{"formula": "alpha-KHF2", "sg": "I4/mcm", "xc": "r2SCAN meta-GGA", "energy of formation [eV per atom]": -2.43, "expt.": "formation enthalpy = -920 kJ/mol (298 K)"}
{"formula": "α2-Ti₃Al(20-21)/tetragonal ZnGa₂Se₄(100) interface", "xc": "r²SCAN+rVV10", "shortest distance across [Å]": 2.45, "interface dipole [eV]": -1.04}